Simulation summary

Formula	Space group	Method	Unit cell volume (Z = 4) [Å³]	Volume per atom [Å³]
intermetallic CoGa$_3$	P4$_2$/mnm, tetragonal	PBE	255.4	15.96